Computed values

When Cs$_{2}$MgI$_{2}$Cl$_{2}$ [I4/mmm, no. 139] is calculated with r²SCAN+rVV10, the decomposition energy ΔE$_{d}$ (compound minus competing phases) is 20 meV atom⁻¹.

When tellurium dioxide [P2/c, no. 13] is calculated with r²SCAN+rVV10, the decomposition energy ΔE$_{d}$ (compound minus competing phases) is 59 meV atom⁻¹.

We ran r²SCAN+D4 on Li$_{4}$Zn$_{2}$P$_{2}$S [P$\bar{3}$m1, no. 164] and found that its decomposition energy ΔE$_{d}$ (compound minus competing phases) is 31 meV atom⁻¹.

When CoWBO$_{6}$ [C2, no. 5] is calculated with r²SCAN+U, the decomposition energy ΔE$_{d}$ (compound minus competing phases) is 79 meV atom⁻¹.

When Mn$_{7}$Co$_{5}$Po$_{2}$ [Amm2, no. 38] is calculated with r2SCAN meta-GGA, the decomposition energy ΔE$_{d}$ (compound minus competing phases) is 94 meV atom⁻¹ and the N(E$_{F}$) is 0.37 per eV per atom.

We ran r2SCAN meta-GGA on Ta$_{11}$Ga$_{4}$ [P2/m, no. 10] (remark: with spin-orbit coupling) and found that its decomposition energy ΔE$_{d}$ (compound minus competing phases) is 42 meV atom⁻¹.

When CsY$_{3}$Zr$_{5}$N$_{9}$ [P3m1, no. 156] is calculated with r²SCAN+rVV10, the decomposition energy ΔE$_{d}$ (compound minus competing phases) is 33 meV atom⁻¹ and the N(E$_{F}$) is 0.18 per eV per atom.

When SrGaS$_{3}$ [C2, no. 5] is calculated with r2SCAN meta-GGA, the decomposition energy ΔE$_{d}$ (compound minus competing phases) is 35 meV atom⁻¹.

When B$_{46}$C$_{13}$ [P1, no. 1] is calculated with r2SCAN meta-GGA, the decomposition energy ΔE$_{d}$ (compound minus competing phases) is 25 meV atom⁻¹ and the cohesive energy of the solid is 6.60 eV/atom.

When Li$_{2}$Ba$_{6}$AgRe$_{3}$N$_{12}$ [P2$_{1}$/m, no. 11] is calculated with r2SCAN meta-GGA, the decomposition energy ΔE$_{d}$ (compound minus competing phases) is 5 meV atom⁻¹.

When CaGa2O4 [P21/m] is calculated with r2SCAN meta-GGA, the decomposition energy ΔE$_{d}$ (compound minus competing phases) is 26 meV atom⁻¹.

We ran r2SCAN meta-GGA on Pd$_{2}$RhSbTe$_{2}$ [Pnma, no. 62] and found that its decomposition energy ΔE$_{d}$ (compound minus competing phases) is 100 meV atom⁻¹ and its N(E$_{F}$) is 0.55 per eV per atom.